Calculated properties

When Ga3In2P5 [Imm2, no. 44] is calculated with r2SCAN, the cell volume is 446.4 Å³ and the number of formula units Z is 2.
When BNbO4 [I41/amd] is calculated with PBEsol, the cell volume (24 atoms) is 212.0 Å³.
When CoGe2MnY [F222, no. 22] is calculated with r2SCAN, the cell volume is 337.9 Å³ and the number of atoms in the cell is 20.
When niobium phosphide (NbP) [I41md, no. 109] is calculated with PET-OMAD-S (machine-learned potential), the cell volume (8 atoms) is 124.6 Å³.
We ran BLYP+D3(BJ) on Mg2SeTe [P3m1] and found that its cell volume is 115.0 Å³, its number of atoms in the cell is 4 and its volume per atom is 28.75 Å³.
We ran r2SCAN on chromium(II) phosphide (Cr3P2) [Pnma, no. 62] and found that its cell volume is 276.2 Å³ and its number of formula units Z is 4.
We ran SCAN on rock-salt vanadium nitride [Fm-3m, no. 225] and found that its cell volume is 69.37 Å³ and its number of atoms in the cell is 8.
When AsAuF6 [Ia-3, no. 206] is calculated with r2SCAN, the cell volume is 858.2 Å³, the number of formula units Z is 8 and the volume per atom is 13.41 Å³.
When Br4CsHfI2Rb [Cm, no. 8] is calculated with MS-PBEl, the cell volume (Z = 2) is 809.2 Å³.
We ran LDA on Au3BiSe4 [I-42m] and found that its cell volume (Z = 2) is 423.3 Å³.
When AgBa2CuS4 [P4/mmm, no. 123] is calculated with r2SCAN, the cell volume (Z = 1) is 202.0 Å³.
When IrO6Sr3 [Fm-3m, no. 225] is calculated with MACE-MPA-0 (machine-learned potential), the cell volume (Z = 4) is 624.2 Å³.
We ran SevenNet-l3i5 (machine-learned potential) on Au4Li [R-3m, no. 166] and found that its cell volume (hexagonal axes, 15 atoms) is 261.5 Å³ and its volume per atom is 17.43 Å³.
We ran MACE-MPA-0+D3(BJ) (machine-learned potential) on GeO2 [I-4m2] and found that its cell volume (24 atoms) is 410.4 Å³.
When NbPt14W [P4/mmm, no. 123] is calculated with r2SCAN, the cell volume (Z = 1) is 246.1 Å³.
We ran Stillinger-Weber (force field) on CdZn3SeS2Te [Pmm2] and found that its cell volume is 192.0 Å³ and its number of formula units Z is 1.
We ran PBE+U on NaAgCrF6 [P321] and found that its cell volume is 386.6 Å³, its number of atoms in the cell is 27 and its volume per atom is 14.32 Å³.
We ran r²SCAN+SOC on InAl4As2P3 [R3m] and found that its cell volume (hexagonal axes) is 673.6 Å³ and its number of formula units Z is 3.
We ran r2SCAN on ordered Ca2Ta0.5Nb0.5P3 [C2, no. 5] and found that its cell volume (24 atoms) is 620.7 Å³.
When B2 AuLu is calculated with PBEsol, the cell volume (Z = 1) is 41.75 Å³.
When ordered MgSn0.5Ge0.5O3 [R3, no. 146] is calculated with MACE-MPA-0+D3(BJ) (machine-learned potential), the cell volume (hexagonal axes, 30 atoms) is 314.2 Å³.
We ran r2SCAN on B2Co3Sc [P6/mmm, no. 191] and found that its cell volume (Z = 1) is 60.26 Å³.
We ran rev-vdW-DF2 on perovskite KZnF3 [Pm-3m] and found that its cell volume (5 atoms) is 67.95 Å³.
When GdPt3 [Pm-3m] is calculated with PBEsol, the cell volume is 67.93 Å³ and the number of formula units Z is 1.